Calculated properties

r²SCAN run on cubic Mn2 Ru1 (#227) finished: magnetic moment per atom = 0.00 μ_B/atom
r²SCAN run on rhombohedral Cr3 Sn2 V3 (#155) finished: magnetic moment per atom = 0.06 μ_B/atom
r²SCAN run on Fe3IrSi4 (R3) finished: magnetic moment per atom = 0.00 μ_B/atom
r2SCAN+D3(BJ) run on NdHI2 (P63/mmc), +2.25% shear strain between [11-20] and [0001] (remark: doubtful: the cell isn't fully relaxed) finished: magnetic moment per atom = 0.75 μ_B/atom
r²SCAN run on monoclinic gadolinium hafnate (Gd₂Hf₂O₇) (#12) finished: magnetic moment per atom = 0.00 μ_B/atom
DFT-LDA run on Pu2Ir3Rh3B4 (P6/mmm), 1 + 1 superlattice (remark: doubtful: differences from other cells or methods may come from unequal k-meshes, smearings or other settings) finished: magnetic moment per atom = 0.86 μ_B/atom
r²SCAN run on orthorhombic Fe1 Pd2 (#71) finished: magnetic moment per atom = 1.29 μ_B/atom
HISS run on tetragonal Co1 Ir1(001) surface (#141), 3.7 Å slab (remark: doubtful) finished: magnetic moment per atom = 1.82 μ_B/atom
r²SCAN run on monoclinic Co1 Fe2 (#12) finished: magnetic moment per atom = 2.44 μ_B/atom
r²SCAN run on trigonal Ga3 Ni2 (#164) finished: magnetic moment per atom = 0.00 μ_B/atom
r2SCAN+rVV10 run on tetragonal thallium indium diselenide (#140) finished: magnetic moment per atom = 0.00 μ_B/atom
r2SCAN+U run on Ba4Bi3NiO12 (Im-3m) finished: magnetic moment per atom = 0.00 μ_B/atom
r²SCAN run on tetragonal Al1 Ir2 Ti1 (#123) finished: magnetic moment per atom = 0.00 μ_B/atom
r2SCAN+rVV10 run on monoclinic Ac1 I1 N2 Np1 (#11) finished: magnetic moment per atom = 0.00 μ_B/atom
r²SCAN run on tetragonal Mn1 N2 Sc1 (#129) finished: magnetic moment per atom = 0.00 μ_B/atom
r2SCAN+U run on Ni2O(BO3) (Pnma) finished: magnetic moment per atom = 0.00 μ_B/atom